Simulation summary

HSE06 + spin-orbit coupling run on Ag3SbS4 (#121) finished: Sa (undoped, 600 K) = -643 uV/K, Sa (undoped, 900 K) = -403 uV/K, Seebeck coefficient along c at zero doping and T = 600 K = -602 uV/K, Seebeck coefficient along c at zero doping and T = 900 K = -392 uV/K
HSE06 + spin-orbit coupling run on Ba2TeSe3 (Immm) finished: Sa (undoped, 300 K) = 21 uV/K, Sa (undoped, 600 K) = 41 uV/K, Sa (undoped, 900 K) = 61 uV/K, undoped thermopower at 300 K with ∇T along b = -4 uV/K, undoped thermopower at 600 K with ∇T along b = -5 uV/K, undoped thermopower at 900 K with ∇T along b = -12 uV/K
r²SCAN + spin-orbit coupling run on K4PdP2S8 (#2) finished: intrinsic thermopower along the most conductive direction at 900 K = -810 uV/K, Seebeck coefficient α without doping (third most conductive axis, T = 900 K) = 686 uV/K
r²SCAN + spin-orbit coupling run on CuIn2AsS2 (#119) (remark: The undoped crystal's own electrons and holes change the coefficient by 10 μV/K or more up to 10¹⁹ per cm³ at 300 K, up to 10²⁰ at 600 K and up to 10²⁰ at 900 K, and the second set's often at heavier doping and lower temperature too. Those values, of which some even have their sign reversed, hang on the overlap, and on giving electrons and holes the same relaxation time. r2SCAN can close a real gap) finished: Sa (undoped, 600 K) = -42 uV/K, Sa (undoped, 900 K) = -44 uV/K, Seebeck coefficient along c at zero doping and T = 900 K = -75 uV/K
r²SCAN + spin-orbit coupling run on IrBr3 (C2/m) finished: 900 K thermoelectric power (TEP) without doping = -206 uV/K
r²SCAN + spin-orbit coupling run on Ag2CdGeTe2Se2 (#5) (remark: The undoped crystal's own electrons and holes change the coefficient by 10 μV/K or more up to 10¹⁹ per cm³ at 600 K and up to 10²⁰ at 900 K, and the second set's often at heavier doping and lower temperature too. Those values, of which some even have their sign reversed, hang on the gap, and on giving electrons and holes the same relaxation time. r2SCAN usually makes a gap too narrow. HSE06 gives these bands a gap of 0.67 eV) finished: intrinsic thermopower along the most conductive direction at 300 K = -336 uV/K, intrinsic thermopower along the most conductive direction at 600 K = -166 uV/K, intrinsic thermopower along the most conductive direction at 900 K = -115 uV/K, zero-doping Seebeck coefficient at 300 K in the second most conductive principal direction = -288 uV/K, zero-doping Seebeck coefficient at 600 K in the second most conductive principal direction = -159 uV/K, zero-doping Seebeck coefficient at 900 K in the second most conductive principal direction = -112 uV/K
r²SCAN + spin-orbit coupling run on ErZnAsO (#129) finished: Sa (undoped, 900 K) = 460 uV/K, Seebeck coefficient along c at zero doping and T = 900 K = -469 uV/K
r²SCAN + spin-orbit coupling run on K2AuP (Cmcm) (remark: The undoped crystal's own electrons and holes change the coefficient by 10 μV/K or more up to 10¹⁹ per cm³ at 900 K, and the second set's often at heavier doping and lower temperature too. Those values hang on the gap, and on giving electrons and holes the same relaxation time. r2SCAN usually makes a gap too narrow. HSE06 gives these bands a gap of 1.41 eV) finished: 600 K thermoelectric power (TEP) without doping = -743 uV/K, 900 K thermoelectric power (TEP) without doping = -523 uV/K
r²SCAN + spin-orbit coupling run on AgInGeSe4 (#82) finished: Sa (undoped, 900 K) = -658 uV/K, Seebeck coefficient along c at zero doping and T = 900 K = -535 uV/K
r²SCAN + spin-orbit coupling run on Hg3TeSe2 (#9) (remark: The undoped crystal's own electrons and holes change the coefficient by 10 μV/K or more up to 10¹⁹ per cm³ at 300 K, up to 10²⁰ at 600 K and up to 10²⁰ at 900 K, and the second set's often at heavier doping and lower temperature too. Those values, of which some even have their sign reversed, hang on the gap, and on giving electrons and holes the same relaxation time. r2SCAN can close a real gap. HSE06 gives these bands a gap of 0.01 eV) finished: intrinsic thermopower along the most conductive direction at 300 K = -42 uV/K, intrinsic thermopower along the most conductive direction at 600 K = -40 uV/K, intrinsic thermopower along the most conductive direction at 900 K = -35 uV/K, zero-doping Seebeck coefficient at 300 K in the second most conductive principal direction = -59 uV/K, zero-doping Seebeck coefficient at 600 K in the second most conductive principal direction = -53 uV/K, zero-doping Seebeck coefficient at 900 K in the second most conductive principal direction = -46 uV/K
HSE06 + spin-orbit coupling run on MgHgSe2 (#31) finished: 900 K thermoelectric power (TEP) without doping = -451 uV/K
r²SCAN + spin-orbit coupling run on TlBS3 (#14) finished: zero-doping Seebeck coefficient at 900 K in the second most conductive principal direction = -600 uV/K
r²SCAN + spin-orbit coupling run on Al5P3Se3 (#25) finished: 600 K thermoelectric power (TEP) without doping = -460 uV/K, 900 K thermoelectric power (TEP) without doping = -338 uV/K
HSE06 + spin-orbit coupling run on Sb2Te5 (#12) finished: 600 K thermoelectric power (TEP) without doping = -160 uV/K, 900 K thermoelectric power (TEP) without doping = -121 uV/K
r²SCAN + spin-orbit coupling run on Ag2SnTe2S (#36) (remark: The undoped crystal's own electrons and holes change the coefficient by 10 μV/K or more up to 10¹⁹ per cm³ at 300 K, up to 10²⁰ at 600 K and up to 10²⁰ at 900 K, and the second set's often at heavier doping and lower temperature too. Those values, of which some even have their sign reversed, hang on the gap, and on giving electrons and holes the same relaxation time. r2SCAN usually makes a gap too narrow. HSE06 gives these bands a gap of 0.52 eV) finished: Seebeck coefficient along c at zero doping and T = 300 K = -201 uV/K, Seebeck coefficient along c at zero doping and T = 600 K = -117 uV/K, Seebeck coefficient along c at zero doping and T = 900 K = -87 uV/K
r²SCAN + spin-orbit coupling run on SrGaSbO (P63mc) finished: Sa (undoped, 900 K) = -52 uV/K, Seebeck coefficient along c at zero doping and T = 600 K = -343 uV/K
HSE06 + spin-orbit coupling run on PtSnSe4 (#12) finished: intrinsic thermopower along the most conductive direction at 600 K = 618 uV/K, intrinsic thermopower along the most conductive direction at 900 K = 418 uV/K, zero-doping Seebeck coefficient at 600 K in the second most conductive principal direction = -308 uV/K, zero-doping Seebeck coefficient at 900 K in the second most conductive principal direction = -187 uV/K, Seebeck coefficient α without doping (third most conductive axis, T = 600 K) = -263 uV/K, Seebeck coefficient α without doping (third most conductive axis, T = 900 K) = -125 uV/K
r²SCAN + spin-orbit coupling run on Ba3SiO (Pnma) (remark: The undoped crystal's own electrons and holes change the coefficient by 10 μV/K or more up to 10¹⁹ per cm³ at 600 K and up to 10²⁰ at 900 K, and the second set's often at heavier doping and lower temperature too. Those values, of which some even have their sign reversed, hang on the gap, and on giving electrons and holes the same relaxation time. r2SCAN usually makes a gap too narrow. HSE06 gives these bands a gap of 0.60 eV) finished: Sa (undoped, 300 K) = -170 uV/K, Sa (undoped, 600 K) = -67 uV/K, Sa (undoped, 900 K) = -58 uV/K, undoped thermopower at 300 K with ∇T along b = -394 uV/K, undoped thermopower at 600 K with ∇T along b = -152 uV/K, undoped thermopower at 900 K with ∇T along b = -80 uV/K
HSE06 + spin-orbit coupling run on Be2SnGeP4 (#82) finished: Sa (undoped, 900 K) = -27 uV/K, Seebeck coefficient along c at zero doping and T = 900 K = 552 uV/K
r²SCAN + spin-orbit coupling run on In3GeO6 (#36) (remark: The undoped crystal's own electrons and holes change the coefficient by 10 μV/K or more up to 10²¹ per cm³ at 300 K, up to 10²¹ at 600 K and up to 10²¹ at 900 K, and the second set's often at heavier doping and lower temperature too. Those values, of which some even have their sign reversed, hang on the overlap, and on giving electrons and holes the same relaxation time. r2SCAN can close a real gap. HSE06 gives these bands no gap) finished: Sa (undoped, 300 K) = 0 uV/K, Sa (undoped, 600 K) = 0 uV/K, Sa (undoped, 900 K) = 1 uV/K, undoped thermopower at 300 K with ∇T along b = 1 uV/K, undoped thermopower at 600 K with ∇T along b = 1 uV/K, undoped thermopower at 900 K with ∇T along b = 0 uV/K
r²SCAN + spin-orbit coupling run on Ir4Si5 (#11) (remark: The undoped crystal's own electrons and holes change the coefficient by 10 μV/K or more up to 10²¹ per cm³ at 300 K, up to 10²¹ at 600 K and up to 10²¹ at 900 K, and the second set's often at heavier doping and lower temperature too. Those values, of which some even have their sign reversed, hang on the overlap, and on giving electrons and holes the same relaxation time. HSE06 gives these bands no gap) finished: intrinsic thermopower along the most conductive direction at 300 K = 0 uV/K, intrinsic thermopower along the most conductive direction at 600 K = 0 uV/K, intrinsic thermopower along the most conductive direction at 900 K = 0 uV/K, zero-doping Seebeck coefficient at 300 K in the second most conductive principal direction = -3 uV/K, zero-doping Seebeck coefficient at 600 K in the second most conductive principal direction = -6 uV/K, zero-doping Seebeck coefficient at 900 K in the second most conductive principal direction = -10 uV/K
r²SCAN + spin-orbit coupling run on Ta3S2 (Aem2) (remark: The undoped crystal's own electrons and holes change the coefficient by 10 μV/K or more up to 10²⁰ per cm³ at 300 K, up to 10²⁰ at 600 K and up to 10²¹ at 900 K, and the second set's often at heavier doping and lower temperature too. Those values hang on the overlap, and on giving electrons and holes the same relaxation time. r2SCAN can close a real gap. HSE06 gives these bands no gap) finished: 300 K thermoelectric power (TEP) without doping = 4 uV/K, 600 K thermoelectric power (TEP) without doping = 7 uV/K, 900 K thermoelectric power (TEP) without doping = 13 uV/K
r²SCAN + spin-orbit coupling run on SmCuSn (#186) (remark: The undoped crystal's own electrons and holes change the coefficient by 10 μV/K or more up to 10²⁰ per cm³ at 300 K, up to 10²⁰ at 600 K and up to 10²¹ at 900 K, and the second set's often at heavier doping and lower temperature too. Those values, of which some even have their sign reversed, hang on the overlap, and on giving electrons and holes the same relaxation time. r2SCAN can close a real gap. In the DFT code and without spin-orbit coupling, HSE06 gives these bands no gap) finished: 300 K thermoelectric power (TEP) without doping = -18 uV/K, 600 K thermoelectric power (TEP) without doping = -28 uV/K, 900 K thermoelectric power (TEP) without doping = -33 uV/K
r²SCAN + spin-orbit coupling run on Bi3ScSe6 (#11) (remark: The undoped crystal's own electrons and holes change the coefficient by 10 μV/K or more up to 10¹⁹ per cm³ at 600 K and up to 10²⁰ at 900 K, and the second set's often at heavier doping and lower temperature too. Those values, of which some even have their sign reversed, hang on the gap, and on giving electrons and holes the same relaxation time. r2SCAN usually makes a gap too narrow. HSE06 gives these bands a gap of 0.56 eV) finished: Seebeck coefficient α without doping (third most conductive axis, T = 300 K) = -97 uV/K, Seebeck coefficient α without doping (third most conductive axis, T = 600 K) = 285 uV/K, Seebeck coefficient α without doping (third most conductive axis, T = 900 K) = 192 uV/K